Simulation summary

Formula, Symmetry, Theory, S_vib at 50 K [J/(mol K)], S_vib at 100 K [J/(mol K)], S_vib at 200 K [J/(mol K)], S_vib at 298 K [J/(mol K)], S_vib at 600 K [J/(mol K)], S_vib at 1000 K [J/(mol K)], experiment
intermetallic YMgAl, P-62m, DFT (r2SCAN), 6.6, 26.4, 63.9, 90.6, 140.7, 178.5, -
β-GeSe2, P21/c, r²SCAN+rVV10, 21.9, 48.6, 88.5, 115.5, 166.2, 204.0, GeSe2 (phase not stated): standard entropy 112.6 J/(mol K) (298.15 K)
LaCoB3O7, Cmme, r²SCAN+U, 7, 30, 89, 148, 298, 434, -
barium gallium molybdenum oxide (Ba2GaMoO6), I4/mmm, r²SCAN+U, 13, 56, 148, 223, 379, 502, -
rubidium lanthanum fluoride (RbLaF4), Pnma, DFT (r2SCAN), 17.4, 55.8, 127.8, 180.0, 279.6, 354.6, -
monoclinic CuMnO2, -, r²SCAN+U, 7.6, 24.8, 58.4, 86.4, 146.8, 195.6, -
sodium thiocarbonate (Na2CS3), C2/c, DFT (r2SCAN), 27.0, 70.8, 137.4, 184.8, 277.8, 351.6, -
barium calcium tin antimonide (BaCaSnSb2), Cmc21, r²SCAN+rVV10, 49.0, 110.0, 188.5, 236.5, 322.5, 386.0, -
Cu3NbSe3S, R3m, DFT (r2SCAN), 33.6, 98.4, 202.4, 274.4, 408.8, 509.6, -
NbS2Cl2, C2/m, r²SCAN+rVV10, 11.0, 37.0, 91.0, 132.0, 213.0, 275.0, -
AgTeO3, P21/m, DFT (r2SCAN), 22.5, 50.5, 97.5, 134.5, 211.0, 272.5, -
zinc indium vanadium fluoride (ZnInVF6), C2, r²SCAN+U, 46.8, 105.3, 203.4, 277.2, 422.1, 533.7, -